rhombohedral Cs2LiNp3O12 [No. 166] was studied in r2SCAN, where its average Bader charge of Cs equals 0.92 e, its average Bader charge of Li equals 0.92 e, its average Bader charge of Np equals 2.97 e and its average Bader charge of O equals -0.97 e.
triclinic KSe3Si [No. 2] was studied in r2SCAN+rVV10, where its average Bader charge of K equals 0.83 e, its average Bader charge of Si equals 2.19 e and its average Bader charge of Se equals -1.01 e.